## Co4Au5 in I4/mmm, spin-polarized, FM
DFT-LDA results
density of states within about 0.4 eV of the Fermi energy: 1.115 states/eV per atom
spin polarisation of the electronic states near the Fermi level: -72.98 %
largest local magnetic moment (spin contribution): 1.749 μ_B